Simulation summary

cristobalite-like GeSe2 [I-42d], Sb on Ge's site by r2SCAN+rVV10 with HSE06 band edges => zero phonon line (electron capture at charge 0) 1.27 eV, relaxation energy (electron capture at charge 0) 0.44 eV, mean phonon energy (electron capture at charge 0) 20 meV, lower bound on the Huang Rhys factor (electron capture at charge 0) 21.9, classical barrier to nonradiative capture (electron capture at charge 0) 0.40 eV, emission peak if radiative (electron capture at charge 0) 0.83 eV
melt-quenched amorphous Al0.4O0.6, Os_{Al}, average over sites, Fermi level at the valence band maximum, relative to hcp Os and fcc Al metals by r2SCAN (remark: the same calculation in HSE06 failed its lab check; a learned potential made the glass) => formation energy (charge +3) 5.64 eV, formation energy (charge +2) 5.44 eV, formation energy (charge +1) 6.45 eV, formation energy (charge 0) 8.55 eV, formation energy (charge -1) 11.51 eV
GaVO4 [#2] by r2SCAN => volume 9.8 Å³ per atom
Cs2TlCuF6 [#139] by r2SCAN+U => volume 17.7 Å³ per atom
C6H12MnO14P2 [P-1] by r2SCAN+U+rVV10 => magnetic moment 0.14 μB per atom
ZnO [P63mc], V on Zn's site, site 2b at 1/3 2/3 0.83 by r2SCAN with HSE06 band edges (remark: further charges may be stable) => transition level above valence band (+2/+1) 1.58 eV
Y5PtIn2 [Pbam] by r2SCAN => nearest neighbours (Y–Pt) 2.82 Å, nearest neighbours (Y–In) 3.19 Å
WSeS [#164], Pm_{W} by r2SCAN+rVV10 with HSE06 band edges (remark: further charges may be stable) => emission width at 300 K (electron capture at charge 0) 0.15 eV
Tl2Ca(CO3)2 [#166] by r2SCAN+rVV10 => electron mass (in the ab plane) 1.6 m_e, electron mass (along c) 0.94 m_e
hexagonal MoTe2(0001) with a Nb3Au(111) overlayer by r2SCAN+rVV10 => shortest distance across 2.76 Å, interface dipole -0.47 eV
Bi3S4 [#12] by r2SCAN+rVV10 => states at the Fermi level per eV per atom of its element (Bi 6s) 0.005, states at the Fermi level per eV per atom of its element (Bi 6p) 0.49, states at the Fermi level per eV per atom of its element (S 3p) 0.072
MnCu4In [#186] by r2SCAN => plasma frequency 4.69 eV, rms Fermi velocity 6.57 ×10⁵ m/s, resistivity times mean free path 17.4 ×10⁻¹⁶ Ω m², lowest plasma frequency 3.69 eV, highest plasma frequency 5.11 eV, resistivity times mean free path along best axis 15.3 ×10⁻¹⁶ Ω m²
Cr6Ga3CN2 [#193] by r2SCAN => volume 11.7 Å³ per atom
BaTeO3 [#11], V_{O}, lattice site 2e (0.85, 0.25, 0.89), growth environment where the defect forms most readily by r2SCAN with HSE06 band edges => formation energy with Fermi level in mid gap 1.03 eV
MgNiO3 [#148] by r2SCAN+U => electron mass (in the ab plane) 6.5 m_e, electron mass (along c) 4.7 m_e
CrNiSi [P-62m] by r2SCAN => plasma frequency 1.80 eV, rms Fermi velocity 2.03 ×10⁵ m/s, resistivity times mean free path 34.9 ×10⁻¹⁶ Ω m², lowest plasma frequency 1.11 eV, highest plasma frequency 2.70 eV, resistivity times mean free path along best axis 18.4 ×10⁻¹⁶ Ω m²
Sr3Ca3HfO8 [C2/m], +2% uniaxial strain along [001] by r2SCAN (remark: doubtful) => hole mass (harmonic mean over directions) 1.220 m_e
Sr2GaSbSe5 [#36] by r2SCAN+rVV10 => bulk over shear modulus 2.05, longitudinal sound speed 3.78 km/s, transverse sound speed 2.05 km/s, mean sound speed 2.29 km/s, Debye temperature 228 K, minimum lattice thermal conductivity 0.49 W/(m K)
ordered Rb0.5Li0.5Cl [#129], Br_{Cl} (4-fold site), 3.12% Br-doped by HISS => calculated widest gap near the Fermi level 6.552 eV, calculated gap between filled and empty levels 6.552 eV
CaNiGe [#129] by r2SCAN => states at the Fermi level per eV per atom of its element (Ca 3d) 0.47, states at the Fermi level per eV per atom of its element (Ni 3d) 0.85, states at the Fermi level per eV per atom of its element (Ge 4s) 0.025, states at the Fermi level per eV per atom of its element (Ge 4p) 0.58
HfSnS2Te2 [Imma], +1.2% biaxial strain in the (001) plane by r2SCAN => longest distance from Te to its first shell of neighbours 2.922 Å, strain normal to the (001) plane -1.230 %
Ag39Te4 [#111] by r2SCAN+rVV10 => volume 19.0 Å³ per atom
Sr3RhAu2 [#62] by r2SCAN => electrons per atom (filled shells, Rh 4d) 9.0, band centre from the Fermi level (filled shells, Rh 4d) -1.54 eV, electrons per atom (filled shells, Au 5d) 9.8, band centre from the Fermi level (filled shells, Au 5d) -4.61 eV
La2Ag3Al [#8] by r2SCAN => unscreened plasma energy of free electrons 2.83 eV, least unscreened plasma energy over polarisations 2.35 eV, lowest plasmon 11.06 eV, plasmonic quality −ε1/ε2 at 633 nm 0.50, sunlight absorbed by an opaque piece 37 %, daylight through a 10 nm film 34 %
SrAg2AlS4 [#23] by r2SCAN => quadrupole coupling size (S) 13.9 MHz, highest NQR line (S) 7.90 MHz
Mg14ZnCoO16 [#123], 600 K by r2SCAN+U => median free path (heat carriers) 65 nm, median speed (heat carriers) 5.8 km/s, median lifetime (heat carriers) 12 ps
Hf3Zr3PtNi [#146] by r2SCAN+rVV10 => density of states within about 0.2 eV of the Fermi level 1.094 states/eV per atom
SrPdAl [Pbcm] by r2SCAN => states at the Fermi level 0.41 per eV per atom
Ag2Bi2O2SSe [#99] by SevenNet-l3i5+D3(BJ) (machine-learned potential) => volume 18.1 Å³ per atom
La6IrIn2 [#189] by r2SCAN => magnetic moment 0.09 μB per atom
CdP2 [I4122] by r2SCAN => mean longitudinal polar phonon 21 meV
α-GaN, V_{N}–Sc_{Ga} pair by r2SCAN => binding energy (positive if they attract) (Sc_Ga(0) + v_N(+3) → Sc_Ga–v_N(+3)) -0.10 eV, binding energy (positive if they attract) (Sc_Ga(0) + v_N(+2) → Sc_Ga–v_N(+2)) 0.14 eV, binding energy (positive if they attract) (Sc_Ga(0) + v_N(+1) → Sc_Ga–v_N(+1)) 0.14 eV, binding energy (positive if they attract) (Sc_Ga(0) + v_N(0) → Sc_Ga–v_N(0)) 0.52 eV, binding energy (positive if they attract) (Sc_Ga(0) + v_N(-1) → Sc_Ga–v_N(-1)) 0.63 eV